First-principles data

Formula & Symmetry & Functional & Result \\
\hline
Al2GaAs3 & Imm2 & PBE & conventional cell volume (12 atoms) 285.5 Å³ \\
K2CeScSe4 & P2/m & r2SCAN+rVV10 & cell volume V 227.9 Å³; number of formula units Z 1 \\
In7PAs6 & R3m & r2SCAN & unit cell volume (hexagonal axes) 1180 Å³; number of formula units Z 3 \\
NbPtSi & P-62m & r2SCAN & unit cell volume 137.1 Å³; number of atoms in the cell 9 \\
RhCuAl4 & C2/m & HSE06 & unit cell volume 170.2 Å³; number of atoms in the cell 12; volume per atom 14.18 Å³ \\
defect chalcopyrite HgGa2Se4 & - & r2SCAN & unit-cell volume (14 atoms) 366.1 Å³; volume per atom 26.15 Å³ \\
moissanite-6H (SiC) & - & PET-OMAD-S (machine-learned potential) & conventional cell volume (Z = 6) 124.2 Å³; volume per atom 10.35 Å³ \\
Rh3ZnB & P6_3/mmc & r2SCAN & conventional cell volume 127.6 Å³; number of atoms in the cell 10; volume per atom 12.76 Å³ \\
RhPdCuAl & F-43m & SOGGA & cell volume (16 atoms) 207.4 Å³ \\
antiperovskite Ti3TlN & - & r2SCAN & unit cell volume (Z = 1) 74.45 Å³ \\
Rb2Sm2ZrSe6 & C2/m & r2SCAN+rVV10 & volume of the conventional unit cell 707.1 Å³; number of atoms in the cell 22 \\
AgTl2AlF6 & Fm-3m & HSE06 & volume of the unit cell 635.4 Å³; number of atoms in the cell 40; volume per atom 15.89 Å³ \\
chalcopyrite CuGaTe2 & I-42d & PET-OMAD-S (machine-learned potential) & volume of the unit cell (Z = 4) 430.8 Å³; volume per atom 26.92 Å³ \\
Cu3Ag & P63/mmc & MS-PBEl & unit cell volume (8 atoms) 102.8 Å³ \\
Li6SrSi4 & R-3c & r2SCAN & conventional cell volume (hexagonal axes, Z = 6) 1212 Å³; volume per atom 18.36 Å³ \\
Ti3AlC2 & P63/mmc & r2SCAN & conventional cell volume 152.0 Å³; number of formula units Z 2 \\
Tl3NbO4 & I-42m & LDA & conventional cell volume 340.6 Å³; number of formula units Z 2 \\
HfCuGeP & P4/nmm & r2SCAN & cell volume V (Z = 2) 123.0 Å³ \\
HfTi2Al5 & I4/mmm & r2SCAN & unit-cell volume 262.6 Å³; number of formula units Z 2 \\
ordered InTe0.25Se0.25S0.5 & Cm & vdW-DF-cx & unit cell volume 478.6 Å³; number of atoms in the cell 16 \\
LaIr2B2C & I4/mmm & r2SCAN & cell volume 157.6 Å³; number of atoms in the cell 12 \\
RuOs2Te6 & Pbca & r2SCAN+rVV10 & volume of the unit cell (36 atoms) 793.1 Å³ \\
Ba3MoO6 & R-3 & HSE06 & unit cell volume (hexagonal axes) 503.4 Å³; number of atoms in the cell 30 \\
BaCoGe2O6 & I4/m & r2SCAN+U & volume of the conventional unit cell (40 atoms) 621.2 Å³ \\